Calculated properties

crystal, symmetry, theory, DMC atomization energy per atom [eV atom⁻¹], expt.
zincblende BP, F4̄3m, diffusion Monte Carlo on cohesion (with LDA's fixed nodes), 5.19, cohesive energy = 229 kcal/mol (four-coordinate structure)
Be₁₀Al₂C₅N₂, R3m, diffusion Monte Carlo on cohesion (with LDA's fixed nodes), 5.18, -
β-SeO₂, Pmc2₁, diffusion Monte Carlo on cohesion (with LDA's fixed nodes), 3.29, -
magnesium beryllium carbide (MgBe₃C₂), P4/nmm, diffusion Monte Carlo on cohesion (with LDA's fixed nodes), 4.56, -
perovskite YScO₃, -, diffusion Monte Carlo on cohesion (with LDA's fixed nodes), 7.26, -